Computed values

compound; symmetry; functional; result
Mg2TeSe; Cm; LDA; "unit cell volume 457.9 Å³; number of formula units Z 4; volume per atom 28.62 Å³"
Fe2CoNi intermetallic; P4mm; PBEsol; unit cell volume (12 atoms) 129.4 Å³
Li3Co2CuO6 (lithium cobalt copper oxide); C2/m; PBEsol; unit cell volume (24 atoms) 195.8 Å³
BaLaCo2O5; P4/mmm; SevenNet-l3i5 (machine-learned potential); "unit cell volume 123.4 Å³; number of atoms in the cell 9"
La2CN2O2; P-3m1; SevenNet-0 (machine-learned potential); "unit cell volume 117.7 Å³; number of atoms in the cell 7"
LuCuS2 (lutetium copper sulfide); P-42_1m; MS1; unit cell volume (8 atoms) 155.5 Å³
Ga6AsP3Sb2; P1; PBEsol; unit cell volume (Z = 1) 276.6 Å³
Hg7P4Br6; P2_1/c; r2SCAN+rVV10; unit cell volume (Z = 2) 885.7 Å³
zinc-blende ZnS; F-43m; r²SCAN; "unit cell volume 156.3 Å³; number of atoms in the cell 8"
K2SbAs3Te2; P1; r2SCAN+rVV10; unit cell volume (16 atoms) 525.1 Å³
α-Fe; -; rSCAN; "unit cell volume (2 atoms) 23.43 Å³; volume per atom 11.72 Å³"
WMo3N4 (tungsten molybdenum nitride); P2/m; PET-OMat-S (machine-learned potential); "unit cell volume 80.62 Å³; number of formula units Z 1; volume per atom 10.08 Å³"